Calculated properties

tetragonal Fr$_{2}$GaF$_{5}$ (P4/mmm) by r²SCAN shifted to the HSE06 gap with spin–orbit coupling => direct-transition absorption onset at α = 1 × 10⁴ cm⁻¹ 7.10 eV, calculated absorption onset energy minus bandgap 0.05 eV, direct-transition absorption onset at α = 10 × 10⁴ cm⁻¹ 8.89 eV, α$_{dir}$(589 nm) 0.00 per μm, ideal PCE at 0.5 μm absorber thickness (direct transitions only) 0.0 %
tetragonal Ba$_{2}$Mg$_{2}$AsSbF$_{2}$ (P4mm) by PET-MAD-S 1.6 (machine-learned potential) => bulk modulus 45 GPa